Simulation summary

r2SCAN+rVV10 with HSE06 band edges gives a native tellurium interstitial in hexagonal ZnTe (P6₃mc) a ZPL (h⁺ capture at q = -2) of 1.96 eV, a reorganization energy for hole capture by the q = -2 defect of 0.74 eV, a peak emission energy E_em for hole capture at charge -2 (if radiative) of 1.22 eV and a PL band width W(300 K) for hole capture by the -2 state of 0.46 eV.

r2SCAN with HSE06 band edges gives Ga on Dy's site in Dy2O3 (Ia-3) (site 8a at 0 0 0) a ZPL (h⁺ capture at q = -2) of 4.11 eV, a reorganization energy for hole capture by the q = -2 defect of 1.33 eV, a mean phonon energy ħω for hole capture at q = -2 of 41 meV, a Huang–Rhys factor S (lower bound, hole capture, q = -2) of 32.2 and a peak emission energy E_em for hole capture at charge -2 (if radiative) of 2.78 eV.

r2SCAN with HSE06 band edges gives a native beryllium interstitial in orthorhombic BeSiN₂ (remark: further charges may be stable) a ZPL (h⁺ capture at q = +1) of 4.03 eV, a reorganization energy for hole capture by the q = +1 defect of 1.30 eV, a peak emission energy E_em for hole capture at charge +1 (if radiative) of 2.73 eV and a PL band width W(300 K) for hole capture by the +1 state of 0.85 eV.

r2SCAN with HSE06 band edges predicts that substitutional vanadium on the tin site in tetragonal Mg₂SnGeP₄ (I4̄) has a ZPL (h⁺ capture at q = -1) of 1.14 eV, a reorganization energy for hole capture by the q = -1 defect of 0.16 eV, a mean phonon energy ħω for hole capture at q = -1 of 39 meV, a Huang–Rhys factor S (lower bound, hole capture, q = -1) of 4.0, a classical hole capture barrier from the configuration coordinate diagram (initial charge -1) of 1.52 eV and a peak emission energy E_em for hole capture at charge -1 (if radiative) of 0.98 eV.

r2SCAN with HSE06 band edges gives F vacancy in AlF3 (Cmcm) (site 8g at 0.22 0.73 0.25) a ZPL (h⁺ capture at q = 0) of 7.23 eV, a reorganization energy for hole capture by the q = 0 defect of 2.87 eV, a mean phonon energy ħω for hole capture at q = 0 of 60 meV, a Huang–Rhys factor S (lower bound, hole capture, q = 0) of 48.0, a classical hole capture barrier from the configuration coordinate diagram (initial charge 0) of 1.65 eV and a peak emission energy E_em for hole capture at charge 0 (if radiative) of 4.36 eV.

r2SCAN with HSE06 band edges predicts that substitutional lithium on the calcium site in orthorhombic CaZrO₃ has a ZPL of the conduction-band-to-defect transition (initial charge state 0) of 4.69 eV, a lattice reorganization energy λ (e⁻ capture, initial q = 0) of 1.23 eV, an average vibrational quantum for electron capture by a centre of charge 0 of 51 meV, a S (Huang–Rhys, lower bound) for e⁻ capture at q = 0 of 24.1, a classical electron capture barrier ΔE_b (initial charge 0) of 2.42 eV and a PL peak position for radiative electron capture by the 0 charge state of 3.46 eV.

r2SCAN with HSE06 band edges gives substitutional fluorine on the oxygen site in β-Ca₂SiO₄ (site 4e at 0.28 0.51 0.06) a ZPL (h⁺ capture at q = -1) of 4.98 eV, a reorganization energy for hole capture by the q = -1 defect of 1.78 eV, a mean phonon energy ħω for hole capture at q = -1 of 64 meV, a Huang–Rhys factor S (lower bound, hole capture, q = -1) of 27.8, a classical hole capture barrier from the configuration coordinate diagram (initial charge -1) of 1.43 eV and a peak emission energy E_em for hole capture at charge -1 (if radiative) of 3.19 eV.

r2SCAN with HSE06 band edges predicts that B vacancy in KB21H18 (C2) (site 4c at 0.24 0.19 0.37) has a ZPL (h⁺ capture at q = -1) of 2.81 eV, a reorganization energy for hole capture by the q = -1 defect of 0.74 eV, a mean phonon energy ħω for hole capture at q = -1 of 82 meV, a classical hole capture barrier from the configuration coordinate diagram (initial charge -1) of 1.43 eV, a peak emission energy E_em for hole capture at charge -1 (if radiative) of 2.06 eV and a PL band width W(300 K) for hole capture by the -1 state of 0.61 eV.

r2SCAN with HSE06 band edges predicts that antisite gallium on the strontium sublattice in monoclinic SrGaTaO₅ (C2/c) has a ZPL (h⁺ capture at q = -1) of 3.24 eV, a reorganization energy for hole capture by the q = -1 defect of 1.74 eV, a mean phonon energy ħω for hole capture at q = -1 of 34 meV, a Huang–Rhys factor S (lower bound, hole capture, q = -1) of 50.6, a classical hole capture barrier from the configuration coordinate diagram (initial charge -1) of 0.32 eV and a peak emission energy E_em for hole capture at charge -1 (if radiative) of 1.50 eV.

r2SCAN with HSE06 band edges predicts that substitutional niobium on the zirconium site in orthorhombic SrZrF₆ (Cmme) has a ZPL (h⁺ capture at q = 0) of 5.49 eV, a reorganization energy for hole capture by the q = 0 defect of 1.44 eV, a mean phonon energy ħω for hole capture at q = 0 of 62 meV, a Huang–Rhys factor S (lower bound, hole capture, q = 0) of 23.1 and a peak emission energy E_em for hole capture at charge 0 (if radiative) of 4.06 eV.

r2SCAN with HSE06 band edges predicts that a native arsenic interstitial in trigonal BaMg₅As₄ (P3̄m1) (remark: further charges may be stable) has a ZPL of the conduction-band-to-defect transition (initial charge state 0) of 0.75 eV, a lattice reorganization energy λ (e⁻ capture, initial q = 0) of 0.41 eV, an average vibrational quantum for electron capture by a centre of charge 0 of 25 meV, a S (Huang–Rhys, lower bound) for e⁻ capture at q = 0 of 16.7 and a classical electron capture barrier ΔE_b (initial charge 0) of 0.07 eV.

r2SCAN+rVV10 with HSE06 band edges gives I vacancy in Rb2SeI2Cl4 (I4/m) a ZPL of the conduction-band-to-defect transition (initial charge state +1) of 1.19 eV and a classical electron capture barrier ΔE_b (initial charge +1) of 0.03 eV.

r2SCAN with HSE06 band edges predicts that substitutional lithium on the magnesium site in trigonal Ca₂MgO₃ (P3̄m1) (remark: further charges may be stable) has a ZPL of the conduction-band-to-defect transition (initial charge state 0) of 4.68 eV, a lattice reorganization energy λ (e⁻ capture, initial q = 0) of 1.03 eV, an average vibrational quantum for electron capture by a centre of charge 0 of 57 meV, a S (Huang–Rhys, lower bound) for e⁻ capture at q = 0 of 18.1, a classical electron capture barrier ΔE_b (initial charge 0) of 3.23 eV and a PL peak position for radiative electron capture by the 0 charge state of 3.65 eV.

r2SCAN+rVV10 with HSE06 band edges predicts that a barium vacancy defect in orthorhombic Ba₂YGaTe₅ (Cmc2₁) (site 4a at 0 0.13 0.36) (remark: further charges may be stable) has a ZPL of the conduction-band-to-defect transition (initial charge state -1) of 0.48 eV, a lattice reorganization energy λ (e⁻ capture, initial q = -1) of 0.37 eV, an average vibrational quantum for electron capture by a centre of charge -1 of 14 meV, a S (Huang–Rhys, lower bound) for e⁻ capture at q = -1 of 26.3 and a classical electron capture barrier ΔE_b (initial charge -1) of 0.01 eV.

r2SCAN with HSE06 band edges predicts that Ni on Li's site in LiNb3O8 (Cmcm) (remark: further charges may be stable) has a ZPL of the conduction-band-to-defect transition (initial charge state +2) of 2.89 eV, a lattice reorganization energy λ (e⁻ capture, initial q = +2) of 1.45 eV, an average vibrational quantum for electron capture by a centre of charge +2 of 71 meV, a classical electron capture barrier ΔE_b (initial charge +2) of 0.36 eV, a PL peak position for radiative electron capture by the +2 charge state of 1.44 eV and a photoluminescence linewidth at 300 K for recombination of a conduction-band electron with the defect in charge state +2 of 0.80 eV.

r2SCAN with HSE06 band edges predicts that substitutional silicon on the vanadium site in triclinic Bi₄V₂O₁₁ (P1̄) (remark: further charges may be stable) has a ZPL of the conduction-band-to-defect transition (initial charge state 0) of 2.55 eV, a lattice reorganization energy λ (e⁻ capture, initial q = 0) of 1.34 eV, an average vibrational quantum for electron capture by a centre of charge 0 of 53 meV, a S (Huang–Rhys, lower bound) for e⁻ capture at q = 0 of 25.1, a classical electron capture barrier ΔE_b (initial charge 0) of 0.27 eV and a PL peak position for radiative electron capture by the 0 charge state of 1.21 eV.

r2SCAN with HSE06 band edges predicts that Si on N's site in MgCN2 (R-3m) (remark: further charges may be stable) has a ZPL of the conduction-band-to-defect transition (initial charge state 0) of 1.72 eV, a lattice reorganization energy λ (e⁻ capture, initial q = 0) of 0.74 eV, an average vibrational quantum for electron capture by a centre of charge 0 of 96 meV, a S (Huang–Rhys, lower bound) for e⁻ capture at q = 0 of 7.7, a classical electron capture barrier ΔE_b (initial charge 0) of 0.32 eV and a PL peak position for radiative electron capture by the 0 charge state of 0.98 eV.

r2SCAN with HSE06 band edges predicts that substitutional aluminum on the silicon site in triclinic Na₂HfSi₂O₇ (P1̄) (site 2i at 0.27 0.85 0.85) has a ZPL of the conduction-band-to-defect transition (initial charge state 0) of 4.71 eV, a lattice reorganization energy λ (e⁻ capture, initial q = 0) of 1.70 eV, an average vibrational quantum for electron capture by a centre of charge 0 of 58 meV, a S (Huang–Rhys, lower bound) for e⁻ capture at q = 0 of 29.2, a classical electron capture barrier ΔE_b (initial charge 0) of 1.33 eV and a PL peak position for radiative electron capture by the 0 charge state of 3.01 eV.

r2SCAN with HSE06 band edges predicts that Pd on Ca's site in Ba2CaPd3O6 (Fmmm) has a ZPL (h⁺ capture at q = -1) of 1.57 eV.

r2SCAN with HSE06 band edges predicts that substitutional vanadium on the copper site in orthorhombic Cu₃PS₄ (Pmn2₁) (site 2a at 0 0.15 0) has a ZPL (h⁺ capture at q = 0) of 1.45 eV, a reorganization energy for hole capture by the q = 0 defect of 0.43 eV, a mean phonon energy ħω for hole capture at q = 0 of 27 meV, a Huang–Rhys factor S (lower bound, hole capture, q = 0) of 15.8, a classical hole capture barrier from the configuration coordinate diagram (initial charge 0) of 0.61 eV and a peak emission energy E_em for hole capture at charge 0 (if radiative) of 1.02 eV.

r2SCAN with HSE06 band edges predicts that Al on Mg's site in Bi6MgO8(SO4)2 (C2) has a ZPL (h⁺ capture at q = 0) of 3.79 eV, a reorganization energy for hole capture by the q = 0 defect of 1.42 eV, a mean phonon energy ħω for hole capture at q = 0 of 42 meV, a classical hole capture barrier from the configuration coordinate diagram (initial charge 0) of 0.99 eV, a peak emission energy E_em for hole capture at charge 0 (if radiative) of 2.37 eV and a PL band width W(300 K) for hole capture by the 0 state of 0.70 eV.

r2SCAN+rVV10 with HSE06 band edges gives a gold vacancy defect in tetragonal AuCl (I4₁/amd) (remark: further charges may be stable) a ZPL of the conduction-band-to-defect transition (initial charge state 0) of 1.88 eV.

r2SCAN with HSE06 band edges predicts that substitutional sulfur on the chlorine site in monoclinic Sr₂(CN₂)Cl₂ (C2/m) has a ZPL of the conduction-band-to-defect transition (initial charge state 0) of 4.12 eV, a lattice reorganization energy λ (e⁻ capture, initial q = 0) of 0.93 eV, an average vibrational quantum for electron capture by a centre of charge 0 of 33 meV, a S (Huang–Rhys, lower bound) for e⁻ capture at q = 0 of 28.3, a classical electron capture barrier ΔE_b (initial charge 0) of 2.74 eV and a PL peak position for radiative electron capture by the 0 charge state of 3.19 eV.

r2SCAN+rVV10 with HSE06 band edges predicts that a sulfur vacancy defect in trigonal ordered MgTe₀.₅S₀.₅ (P3m1) (remark: further charges may be stable) has a ZPL (h⁺ capture at q = +1) of 1.20 eV and a reorganization energy for hole capture by the q = +1 defect of 1.34 eV.